r2SCAN+U predicts that Tl3Mn2VF9 in P-3m1 has an abs(CQ) for V of 0.042 MHz and a highest-frequency V NQR line of 0.009 MHz.

r2SCAN predicts that Sc2Cu2Ag in P4/mbm has an abs(CQ) for Cu of 24.7 MHz, a highest-frequency Cu NQR line of 12.5 MHz, a Vzz(Ag) of 13.7 ×10²¹ V/m² and an electric field gradient asymmetry η at the silver nucleus of 0.00.

r2SCAN predicts that ScMgGaSn in Pmmm has an abs(CQ) for Mg of 3.04 MHz, a highest-frequency Mg NQR line of 0.909 MHz, a Vzz(Ga) of -8.32 ×10²¹ V/m², an electric field gradient asymmetry η at the gallium nucleus of 0.65, an abs(CQ) for Ga of 34.4 MHz and a highest-frequency Ga NQR line of 18.4 MHz.

r2SCAN predicts that LaCu4Zn8 in I4/mmm has an abs(CQ) for Cu of 10.2 MHz and a highest-frequency Cu NQR line of 5.36 MHz.

r2SCAN predicts that Ti4MnIr3 in I4/mmm has an abs(CQ) for Mn of 8.55 MHz and a highest-frequency Mn NQR line of 2.57 MHz.

r2SCAN+rVV10 predicts that Ag2WS4 in P-42m has an abs(CQ) for S of 5.92 MHz and a highest-frequency S NQR line of 3.21 MHz.

r2SCAN+rVV10 gives CsRbAgAs in P2_1/m an abs(CQ) for As of 54.1 MHz and a highest-frequency As NQR line of 28.9 MHz.

r2SCAN+rVV10 gives CsKTl2Cl8 in I-4 an abs(CQ) for K of 0.246 MHz and a highest-frequency K NQR line of 0.123 MHz.

r2SCAN predicts that CuNiS2 in P-4m2 has an abs(CQ) for Ni of 2.03 MHz, a highest-frequency Ni NQR line of 1.03 MHz, a Vzz(S) of 2.54 ×10²¹ V/m², an electric field gradient asymmetry η at the sulfur nucleus of 0.47, an abs(CQ) for S of 4.26 MHz and a highest-frequency S NQR line of 2.21 MHz.

r2SCAN gives Li4Ca2MgSi2N6 in C2/m an abs(CQ) for Ca of 1.53 MHz, a highest-frequency Ca NQR line of 0.321 MHz, a Vzz(Mg) of 4.50 ×10²¹ V/m², an electric field gradient asymmetry η at the magnesium nucleus of 0.18, an abs(CQ) for Mg of 21.6 MHz and a highest-frequency Mg NQR line of 6.45 MHz.

r2SCAN gives CaNi2Si2 in I4/mmm an abs(CQ) for Ni of 1.89 MHz, a highest-frequency Ni NQR line of 0.944 MHz, a Vzz(Si) of 2.31 ×10²¹ V/m² and an electric field gradient asymmetry η at the silicon nucleus of 0.00.

r2SCAN predicts that CaCuP in P-6m2 has an abs(CQ) for Cu of 57.4 MHz, a highest-frequency Cu NQR line of 28.7 MHz, a Vzz(P) of -1.23 ×10²¹ V/m² and an electric field gradient asymmetry η at the phosphorus nucleus of 0.00.

r2SCAN predicts that ordered Hf0.5Zr0.5B2 in P6/mmm has an abs(CQ) for Zr of 17.6 MHz, a highest-frequency Zr NQR line of 5.27 MHz, a Vzz(B) of 0.08 ×10²¹ V/m², an electric field gradient asymmetry η at the boron nucleus of 0.00, an abs(CQ) for B of 0.075 MHz and a highest-frequency B NQR line of 0.037 MHz.

r2SCAN predicts that LiLa2Ni4Si3 in P-4m2 has an abs(CQ) for La of 51.0 MHz and a highest-frequency La NQR line of 10.8 MHz.

r2SCAN predicts that Mg3PtAl3Si2 in P-62m has an abs(CQ) for Al of 3.73 MHz, a highest-frequency Al NQR line of 1.08 MHz and an electric field gradient asymmetry η at the silicon nucleus of 0.00.

r2SCAN+rVV10 predicts that ZrTaTe4 in P-3m1 has an abs(CQ) for Ta of 1541 MHz and a highest-frequency Ta NQR line of 330 MHz.

r2SCAN gives Mg2ZnGa in P21/m an abs(CQ) for Ga of 31.6 MHz and a highest-frequency Ga NQR line of 16.0 MHz.

r2SCAN gives Pd2Be in I4/mmm an abs(CQ) for Be of 0.059 MHz and a highest-frequency Be NQR line of 0.029 MHz.

r2SCAN gives BaB2C2 in P4/mbm an abs(CQ) for B of 2.64 MHz, a highest-frequency B NQR line of 1.32 MHz, a Vzz(C) of 2.87 ×10²¹ V/m² and an electric field gradient asymmetry η at the carbon nucleus of 0.02.

r2SCAN+rVV10 predicts that BiAsS3 in Pnma has an abs(CQ) for As of 65.9 MHz and a highest-frequency As NQR line of 33.1 MHz.

r2SCAN predicts that SrMgCu2Si2 in P-3m1 has an abs(CQ) for Mg of 2.20 MHz, a highest-frequency Mg NQR line of 0.660 MHz, a Vzz(Cu) of 3.46 ×10²¹ V/m², an electric field gradient asymmetry η at the copper nucleus of 0.00, an abs(CQ) for Cu of 18.4 MHz and a highest-frequency Cu NQR line of 9.20 MHz.

r2SCAN predicts that Hf2Ru3Al in P4/mmm has an abs(CQ) for Al of 3.46 MHz and a highest-frequency Al NQR line of 1.04 MHz.

r2SCAN+rVV10 gives CrNbS4 in P2/m an abs(CQ) for Nb of 39.3 MHz and a highest-frequency Nb NQR line of 5.99 MHz.

r2SCAN+U+rVV10 gives V3Br7Cl in P3m1 an abs(CQ) for Cl of 7.11 MHz and a highest-frequency Cl NQR line of 3.56 MHz.